| Formula | Symmetry | Theory | Result |
|---|---|---|---|
| Ni₇Sn₄ | P-6m2 | PBE | cell volume (Z = 1) 163.8 Å³ |
| AsMnNi | P6₃mc | r²SCAN | conventional cell volume (6 atoms) 84.90 Å³ |
| S₃Sc₂ | Pnma | vdW-DF3-opt2 | unit cell volume 360.6 Å³; number of formula units Z 4 |
| Ge₅Ir₄ | P-4c2 | r²SCAN | cell volume 585.0 Å³; number of atoms in the cell 36; volume per atom 16.25 Å³ |
| Ta6S | P-1 | r²SCAN | unit cell volume 244.6 Å³; number of formula units Z 2 |
| Ga₂Ir₃Zn | P4/mmm | PBEsol | cell volume V (Z = 1) 81.48 Å³ |
| AgNbRb₂Te₄ | Fddd | r²SCAN+rVV10 | cell volume V (Z = 8) 2403 Å³ |
| K2PdBrF3 | Amm2 | r²SCAN | cell volume (14 atoms) 282.0 Å³ |